Computed values

According to DFT (r2SCAN), Pd6AlSn2 in P-62m has a D(E$_F$) with spin-orbit interaction of 0.33 per eV per atom.
According to DFT (r2SCAN), zirconium titanium antimonide (ZrTi$_6$Sb$_6$) in P6/mmm has a zirconium electric field gradient (V$_{zz}$) of -9.27 ×10²¹ V/m², a η of the EFG at Zr of 0.00, a Zr NQCC (absolute value) of 39.4 MHz, a highest pure quadrupole resonance frequency of zirconium of 11.8 MHz, a titanium electric field gradient (V$_{zz}$) of -4.87 ×10²¹ V/m² and a η of the EFG at Ti of 0.70.
At the r2SCAN with HSE06 band edges level, N on O's site in celestine (SrSO4) in Pnma (site 8d at 0.08 0.02 0.81) shows an unpaired electron count at charge +2 of 1, an unpaired electron count at charge 0 of 1 and an unpaired electron count at charge -1 of 0.00.
According to r2SCAN+rVV10, bismuth indium telluride (Bi$_2$In$_2$Te$_5$) in P$\bar{3}$m1 has a Fermi-level DOS projected onto Bi 6s orbitals (per eV per Bi atom) of 0.015, a Fermi-level DOS projected onto Bi 6p orbitals (per eV per Bi atom) of 0.58, a Fermi-level DOS projected onto In 5s orbitals (per eV per In atom) of 0.33, a Fermi-level DOS projected onto In 5p orbitals (per eV per In atom) of 0.25, a Fermi-level DOS projected onto Te 5s orbitals (per eV per Te atom) of 0.025 and a Fermi-level DOS projected onto Te 5p orbitals (per eV per Te atom) of 0.30.
At the DFT (r2SCAN) level, the Sr-Hg compound Sr$_3$Hg$_2$ in P4/mbm shows an average QTAIM atomic volume of Sr of 27.1 Å^3 and an average QTAIM atomic volume of Hg of 50.3 Å^3.
According to r2SCAN+rVV10, MgHg3Te4 in R3m (remark: doubtful: it includes the strain energy of another functional's geometry) has a formation energy of -0.37 eV atom⁻¹.
According to DFT (r2SCAN), Ba2Pt4ZnSn3 in P-4m2 has an interband ε$_2$ at 0.5 eV of 77, an interband ε$_2$ at 0.75 eV of 42, an interband ε$_2$ at 1 eV of 30, an interband ε$_2$ at 1.25 eV of 20, an interband ε$_2$ at 1.5 eV of 17 and an interband ε$_2$ at 2 eV of 14.
At the DFT (r2SCAN) level, CsCl-type NpAs shows an average QTAIM atomic volume of Np of 21.6 Å^3 and an average QTAIM atomic volume of As of 24.4 Å^3.
According to r2SCAN+rVV10, P213 PdGa(100) on Fd-3m Si(100) has a minimum interfacial distance of 2.34 Å and an interface dipole Δ of -0.41 eV.
At the PBEsol + SOC level, the Ta-Nb-Mo compound Ta$_2$Nb$_3$Mo$_2$ in R$\bar{3}$m shows a bulk resistivity at room temperature of 15.0 μΩ-cm.
At the DD-RSH-CAM level, an As-site vacancy (V$_\text{As}$) in magnesium zinc tin arsenide (MgZnSn$_2$As$_4$) in I$\bar{4}$ shows a charge-state transition level (0/+1) referenced to the VBM of 0.45 eV, a charge-state transition level (0/+1) under the CBM of 0.66 eV, a charge-state transition level (−1/0) referenced to the VBM of 0.68 eV and a charge-state transition level (−1/0) under the CBM of 0.43 eV.
At the DFT (r2SCAN) level, Sr2Ta4H13 in F-43m shows an average volume per atom of 9.6 Å3/atom.
At the PET-OMat-S (machine-learned potential) level, the Mg-Hf-Ni-Al compound MgHf$_2$Ni$_4$Al in P312 shows a shear sound speed (polycrystalline) of 2.439 km s⁻¹ and a Debye characteristic temperature from elastic data of 331.4 K.
According to DFT (r2SCAN), TbCo3B2 (terbium cobalt boride) in P6/mmm has a color coordinate L* of 78, a CIELAB a* of -1, a b* (CIELAB color) of 5 and a chroma C* of 5.
At the DFT (r2SCAN) level, Au substituting for Ta (Au$_\text{Ta}$) in hexagonal TaB$_2$ (on 1 of 24 sublattice sites) shows a density of electronic states g(E) within roughly 0.4 eV on either side of the Fermi level of 0.291 states/eV per atom.
According to DFT (r2SCAN), the V-Mo-Rh compound V$_2$MoRh in Cmcm has a color coordinate L* of 84, a CIELAB a* of 1, a b* (CIELAB color) of 3 and a chroma C* of 3.